At the PET-OMAD-S (machine-learned potential) level, CaZnSbF (P4/nmm) shows a unit cell volume (Z = 2) of 155.1 Å³ and a volume per atom of 19.39 Å³.
According to GGA-PBEsol, SrMnSbF (#129) has a conventional cell volume (Z = 2) of 165.9 Å³.
According to GGA-PBEsol, ScPtNiZn (#119) has a conventional cell volume of 114.6 Å³, a number of formula units Z of 2 and a volume per atom of 14.32 Å³.
According to r2SCAN+rVV10, K2HfSnS4 (#10) has a unit cell volume of 196.9 Å³ and a number of atoms in the cell of 8.
At the GGA-PBEsol level, Ti2WCo3Ge3 (#38) shows a unit cell volume of 237.3 Å³ and a number of formula units Z of 2.
According to optB88-vdW, In2AsSb (P3m1) has a unit cell volume (4 atoms) of 133.8 Å³.
At the r²SCAN level, Mn6Co5Ge (#47) shows a unit-cell volume of 143.6 Å³ and a number of atoms in the cell of 12.
At the r²SCAN level, NiBiO4 (#109) shows a unit-cell volume of 279.0 Å³ and a number of atoms in the cell of 24.
According to HSE06+D3, BSe (R3m) has a conventional cell volume (hexagonal axes, 12 atoms) of 185.4 Å³ and a volume per atom of 15.45 Å³.
At the PET-MAD-S 1.6 (machine-learned potential) level, WGeSi (I4mm) shows a cell volume V (Z = 2) of 85.05 Å³.
At the r2SCAN+rVV10 level, Bi3Se2S2 (#12) shows a unit cell volume (Z = 2) of 411.0 Å³.
At the r²SCAN level, BaCd4Ge2 (#65) shows a volume of the unit cell of 336.6 Å³ and a number of formula units Z of 2.